DFT results

Q: What does PET-OMAD-S (machine-learned potential) give for TiSnS₄ [Imma, orthorhombic]?
A: The cell volume (Z = 4) is 505.3 Å³.

Q: What does r2SCAN meta-GGA give for ScIrSn₄ [P4/nbm, tetragonal]?
A: The unit cell volume is 267.7 Å³ and the number of formula units Z is 2.

Task: estimate the SevenNet-l3i5 (machine-learned potential) result for CdSc₂Te₄ [I4̄, tetragonal].
Answer: volume of the conventional unit cell (14 atoms) 528.1 Å³

Q: What does BEEF-vdW give for Zr2MoC2 [P-6m2]?
A: The volume of the conventional unit cell (10 atoms) is 145.5 Å³.

Task: estimate the DFT (PBEsol) result for Ag₂MgGeS₄ [Ama2, orthorhombic].
Answer: cell volume (Z = 4) 697.1 Å³

Task: estimate the r2SCAN meta-GGA result for Ba2V2Se5 [P-1].
Answer: cell volume 1998 Å³, number of atoms in the cell 72 and volume per atom 27.75 Å³

Q: What does DFT (PBEsol) give for Ti₂Fe₂Rh₂ZnAl [P4̄m2, tetragonal]?
A: The unit cell volume (8 atoms) is 102.5 Å³.

Q: What does r2SCAN+D3 give for HP2O2F3 [P-1]?
A: The unit cell volume (Z = 2) is 220.3 Å³ and the volume per atom is 13.77 Å³.

Q: What does DFT (PBE) give for fcc Ni?
A: The volume of the unit cell (4 atoms) is 43.56 Å³.

Q: What does r2SCAN+U give for Ba2VF6 [I4/mmm]?
A: The unit cell volume (18 atoms) is 278.6 Å³ and the volume per atom is 15.48 Å³.

Q: What does PET-OMat-S (machine-learned potential) give for Sc₄PtAg₂Ga [R3̄m, rhombohedral]?
A: The conventional cell volume (hexagonal axes) is 463.6 Å³ and the number of formula units Z is 3.

Task: estimate the HSE06 hybrid DFT result for Rh₂Ga₂Sn [P3̄m1, trigonal].
Answer: cell volume V 84.03 Å³ and number of atoms in the cell 5

Task: estimate the PBE+U result for RbFe₁₁O₁₇ [R3m, rhombohedral].
Answer: unit cell volume (hexagonal axes) 1141 Å³ and number of formula units Z 3

Q: What does DFT (PBEsol) give for delafossite AgAlO₂ [R3̄m, rhombohedral]?
A: The unit cell volume (hexagonal axes) is 131.5 Å³ and the number of formula units Z is 3.

Task: estimate the r2SCAN meta-GGA result for Ni2ZrGe [P63/mmc].
Answer: unit cell volume (Z = 2) 113.9 Å³ and volume per atom 14.24 Å³

Q: What does PBE+D3(BJ) give for TiS2 [P-3m1]?
A: The conventional cell volume is 53.79 Å³, the number of formula units Z is 1 and the volume per atom is 17.93 Å³.

Task: estimate the DFT (PBEsol) result for KSbS₂ [C2/c, monoclinic].
Answer: volume of the unit cell 458.3 Å³ and number of formula units Z 4

Task: estimate the vdW-DF-cx result for half-Heusler TiNiSb.
Answer: unit cell volume 203.9 Å³ and number of formula units Z 4

Task: estimate the r2SCAN meta-GGA result for Y₄Rh₃Au [P4/mmm, tetragonal].
Answer: conventional cell volume 165.9 Å³, number of formula units Z 1 and volume per atom 20.74 Å³

Task: estimate the PBE+U result for Sr₂HfTiO₆ [I4/m, tetragonal].
Answer: cell volume 263.7 Å³, number of formula units Z 2 and volume per atom 13.18 Å³

Q: What does PBE+D3 give for In₂GaP₃ [Imm2, orthorhombic]?
A: The cell volume V is 287.0 Å³ and the number of formula units Z is 2.

Q: What does MACE-MPA-0 (machine-learned potential) give for LaNbO₄ [P4̄m2, tetragonal]?
A: The cell volume is 76.53 Å³ and the number of atoms in the cell is 6.

Task: estimate the r2SCAN+rVV10 result for Ar₂CrF₁₀ [R3̄m, rhombohedral].
Answer: unit cell volume (hexagonal axes, 39 atoms) 640.4 Å³

Task: estimate the r2SCAN meta-GGA result for KNbO3 [Pm-3m].
Answer: unit-cell volume 63.84 Å³ and number of atoms in the cell 5

Task: estimate the r2SCAN+rVV10 result for wurtzite GaAs.
Answer: cell volume 90.08 Å³ and number of formula units Z 2

Q: What does MACE-MPA-0 (machine-learned potential) give for PbSrZr₂O₆ [Cm, monoclinic]?
A: The unit cell volume (20 atoms) is 302.5 Å³.

Q: What does PET-MAD-S 1.6 (machine-learned potential) give for LaAl₂Ge₂ [P3̄m1, trigonal]?
A: The unit-cell volume is 112.2 Å³, the number of formula units Z is 1 and the volume per atom is 22.43 Å³.

Q: What does r2SCAN+rVV10 give for H₈Mn₃P₂O₁₂ [P2₁/c, monoclinic] (remark: not the ground state)?
A: The volume of the unit cell (Z = 2) is 455.2 Å³ and the volume per atom is 9.104 Å³.

Q: What does r2SCAN meta-GGA give for Ag₅Al₄ [I4/mmm, tetragonal]?
A: The cell volume is 294.9 Å³ and the number of atoms in the cell is 18.

Q: What does PET-OMAD-S (machine-learned potential) give for TaW₄CN₄ [P6̄m2, hexagonal]?
A: The unit cell volume is 102.5 Å³, the number of atoms in the cell is 10 and the volume per atom is 10.25 Å³.

Q: What does SevenNet-0 (machine-learned potential) give for Sc4N3F3 [C2]?
A: The conventional cell volume (20 atoms) is 260.0 Å³.

Task: estimate the DFT (PBEsol) result for Sn₃SiGe₂N₈ [Pm, monoclinic].
Answer: volume of the unit cell 194.1 Å³ and number of formula units Z 1